Simulation summary

rhombohedral Eu₆IO₁₂ [No. 148] / r²SCAN / Eu 5d partial density of states at the Fermi level per eV per Eu atom: 0.037 / Eu 4f partial density of states at the Fermi level per eV per Eu atom: 1.60 / I 5p partial density of states at the Fermi level per eV per I atom: 0.014 / O 2p partial density of states at the Fermi level per eV per O atom: 0.053
MgPt2In [Pmm2] / r²SCAN / Pt 5d partial density of states at the Fermi level per eV per Pt atom: 0.18 / In 5s partial density of states at the Fermi level per eV per In atom: 0.036 / In 5p partial density of states at the Fermi level per eV per In atom: 0.27
monoclinic CoMn₂Ti₂S₈ [No. 12] / r²SCAN / Co 3d partial density of states at the Fermi level per eV per Co atom: 0.22 / Mn 3d partial density of states at the Fermi level per eV per Mn atom: 0.37 / Ti 3d partial density of states at the Fermi level per eV per Ti atom: 0.33 / S 3p partial density of states at the Fermi level per eV per S atom: 0.18
orthorhombic SrCaGaSn [No. 38] / r²SCAN / Sr 4d partial density of states at the Fermi level per eV per Sr atom: 0.28 / Ca 3d partial density of states at the Fermi level per eV per Ca atom: 0.21 / Ga 4s partial density of states at the Fermi level per eV per Ga atom: 0.010 / Ga 4p partial density of states at the Fermi level per eV per Ga atom: 0.43 / Sn 5s partial density of states at the Fermi level per eV per Sn atom: 0.002 / Sn 5p partial density of states at the Fermi level per eV per Sn atom: 0.16